| Compound | Symmetry | Method | Remark | Result |
|---|---|---|---|---|
| Ag2Ba2F2SeTe | P4mm, #99 | r²SCAN | signs depend on the cell's orientation | second-harmonic coefficient (d31) 3.03 pm/V; second-harmonic coefficient (d33) 1.12 pm/V |
| KPrS4Si | P2_1, #4 | r²SCAN | signs depend on the cell's orientation | second-harmonic coefficient (d22) 2.06 pm/V; second-harmonic coefficient (d16) -1.72 pm/V; second-harmonic coefficient (d23) -1.38 pm/V; second-harmonic coefficient (d14) 0.46 pm/V |